Q: What does DFT-r2SCAN give for intermetallic Hf<sub>4</sub>Ga<sub>3</sub> in P6/mmm?
A: The 400–700 nm absorption cross section per volume of a sphere in water in the small-particle limit is 12 μm²/μm³ and the 700–1350 nm absorption cross section per volume of a sphere in water in the small-particle limit is 4.1 μm²/μm³.

Task: estimate the DFT-r2SCAN result for intermetallic LaPdAuAl<sub>2</sub> in P4/nmm.
Answer: 400–700 nm absorption cross section per volume of a sphere in water in the small-particle limit 29 μm²/μm³ and 700–1350 nm absorption cross section per volume of a sphere in water in the small-particle limit 5.5 μm²/μm³

Q: What does DFT-r2SCAN give for BiOTeSe2 in P4/nmm?
A: The 400–700 nm absorption cross section per volume of a sphere in water in the small-particle limit is 24 μm²/μm³ and the 700–1350 nm absorption cross section per volume of a sphere in water in the small-particle limit is 4.0 μm²/μm³.

Task: estimate the DFT-r2SCAN result for Pd<sub>8</sub>BAs<sub>2</sub> in C2/m.
Answer: 400–700 nm absorption cross section per volume of a sphere in water in the small-particle limit 17 μm²/μm³ and 700–1350 nm absorption cross section per volume of a sphere in water in the small-particle limit 5.2 μm²/μm³

Task: estimate the DFT-r2SCAN result for intermetallic CaRuIn<sub>5</sub> in P4/mmm.
Answer: 400–700 nm absorption cross section per volume of a sphere in water in the small-particle limit 13 μm²/μm³ and 700–1350 nm absorption cross section per volume of a sphere in water in the small-particle limit 4.6 μm²/μm³

Q: What does DFT-r2SCAN give for KMg3In2 in Immm?
A: The 400–700 nm absorption cross section per volume of a sphere in water in the small-particle limit is 14 μm²/μm³ and the 700–1350 nm absorption cross section per volume of a sphere in water in the small-particle limit is 6.1 μm²/μm³.

Task: estimate the r2SCAN+rVV10 result for BiInSn2Te4 in I-4m2.
Answer: 400–700 nm absorption cross section per volume of a sphere in water in the small-particle limit 10 μm²/μm³ and 700–1350 nm absorption cross section per volume of a sphere in water in the small-particle limit 3.0 μm²/μm³

Q: What does r2SCAN+rVV10 give for La2SnTe in R-3m?
A: The 400–700 nm absorption cross section per volume of a sphere in water in the small-particle limit is 16 μm²/μm³ and the 700–1350 nm absorption cross section per volume of a sphere in water in the small-particle limit is 6.9 μm²/μm³.

Q: What does DFT-r2SCAN give for intermetallic CaYMgAl in P4mm?
A: The 400–700 nm absorption cross section per volume of a sphere in water in the small-particle limit is 20 μm²/μm³ and the 700–1350 nm absorption cross section per volume of a sphere in water in the small-particle limit is 5.9 μm²/μm³.

Task: estimate the DFT-r2SCAN result for CoSn<sub>2</sub> (cobalt distannide) in Fm-3m.
Answer: 400–700 nm absorption cross section per volume of a sphere in water in the small-particle limit 14 μm²/μm³ and 700–1350 nm absorption cross section per volume of a sphere in water in the small-particle limit 7.3 μm²/μm³

Q: What does DFT-r2SCAN give for CaLa2YRh in P4/mmm?
A: The 400–700 nm absorption cross section per volume of a sphere in water in the small-particle limit is 25 μm²/μm³ and the 700–1350 nm absorption cross section per volume of a sphere in water in the small-particle limit is 7.2 μm²/μm³.

Q: What does DFT-r2SCAN give for Y3Pd2Al9 in Immm?
A: The 400–700 nm absorption cross section per volume of a sphere in water in the small-particle limit is 13 μm²/μm³ and the 700–1350 nm absorption cross section per volume of a sphere in water in the small-particle limit is 3.9 μm²/μm³.

Q: What does DFT-r2SCAN give for L21 DyAg2In?
A: The 400–700 nm absorption cross section per volume of a sphere in water in the small-particle limit is 18 μm²/μm³ and the 700–1350 nm absorption cross section per volume of a sphere in water in the small-particle limit is 6.2 μm²/μm³.

Q: What does DFT-r2SCAN give for intermetallic Ta<sub>2</sub>MoCo<sub>9</sub> in P4/mmm?
A: The 400–700 nm absorption cross section per volume of a sphere in water in the small-particle limit is 6.6 μm²/μm³ and the 700–1350 nm absorption cross section per volume of a sphere in water in the small-particle limit is 2.1 μm²/μm³.

Task: estimate the DFT-r2SCAN result for the barium copper zinc arsenide BaCu<sub>2</sub>Zn<sub>2</sub>As<sub>3</sub> in Cmcm.
Answer: 400–700 nm absorption cross section per volume of a sphere in water in the small-particle limit 8.0 μm²/μm³ and 700–1350 nm absorption cross section per volume of a sphere in water in the small-particle limit 7.7 μm²/μm³

Q: What does DFT-r2SCAN give for intermetallic Mg<sub>2</sub>NiIn<sub>2</sub> in Ibam?
A: The 400–700 nm absorption cross section per volume of a sphere in water in the small-particle limit is 14 μm²/μm³ and the 700–1350 nm absorption cross section per volume of a sphere in water in the small-particle limit is 3.2 μm²/μm³.

Task: estimate the DFT-r2SCAN result for the lanthanum rhodium arsenide La<sub>4</sub>Rh<sub>7</sub>As<sub>6</sub> in Im-3m.
Answer: 400–700 nm absorption cross section per volume of a sphere in water in the small-particle limit 16 μm²/μm³ and 700–1350 nm absorption cross section per volume of a sphere in water in the small-particle limit 5.8 μm²/μm³

Task: estimate the DFT-r2SCAN result for Hf<sub>4</sub>AuSiC<sub>2</sub> in P-6m2.
Answer: 400–700 nm absorption cross section per volume of a sphere in water in the small-particle limit 16 μm²/μm³ and 700–1350 nm absorption cross section per volume of a sphere in water in the small-particle limit 6.6 μm²/μm³

Q: What does DFT-r2SCAN give for the strontium platinum germanide SrPtGe in P2<sub>1</sub>3?
A: The 400–700 nm absorption cross section per volume of a sphere in water in the small-particle limit is 18 μm²/μm³ and the 700–1350 nm absorption cross section per volume of a sphere in water in the small-particle limit is 6.2 μm²/μm³.

Task: estimate the DFT-r2SCAN result for the barium copper gold germanide Ba<sub>2</sub>CuAu<sub>6</sub>Ge in R-3m.
Answer: 400–700 nm absorption cross section per volume of a sphere in water in the small-particle limit 24 μm²/μm³ and 700–1350 nm absorption cross section per volume of a sphere in water in the small-particle limit 7.5 μm²/μm³

Task: estimate the DFT-r2SCAN result for the copper nickel telluride CuNiTe in F-43m.
Answer: 400–700 nm absorption cross section per volume of a sphere in water in the small-particle limit 12 μm²/μm³ and 700–1350 nm absorption cross section per volume of a sphere in water in the small-particle limit 14 μm²/μm³

Q: What does DFT-r2SCAN give for intermetallic BaCuIn<sub>6</sub> in P4/mmm?
A: The 400–700 nm absorption cross section per volume of a sphere in water in the small-particle limit is 12 μm²/μm³ and the 700–1350 nm absorption cross section per volume of a sphere in water in the small-particle limit is 4.5 μm²/μm³.

Q: What does DFT-r2SCAN give for the strontium gold zinc silicide SrAu<sub>2</sub>ZnSi in I-4m2?
A: The 400–700 nm absorption cross section per volume of a sphere in water in the small-particle limit is 15 μm²/μm³ and the 700–1350 nm absorption cross section per volume of a sphere in water in the small-particle limit is 5.1 μm²/μm³.

Task: estimate the DFT-r2SCAN result for intermetallic TiPdAu<sub>4</sub> in C2/m.
Answer: 400–700 nm absorption cross section per volume of a sphere in water in the small-particle limit 12 μm²/μm³ and 700–1350 nm absorption cross section per volume of a sphere in water in the small-particle limit 3.8 μm²/μm³